Calculated properties

monoclinic InBa8Ge2 in C2/m / r2SCAN / 5p-projected electron count per Ba site in the occupied bands: 6.0 / DOS-weighted average of E − EF over occupied Ba 5p states: -14.59 eV / 5s-projected electron count per In site in the occupied bands: 1.7 / DOS-weighted average of E − EF over occupied In 5s states: -4.99 eV / 5p-projected electron count per In site in the occupied bands: 3.5 / DOS-weighted average of E − EF over occupied In 5p states: -0.89 eV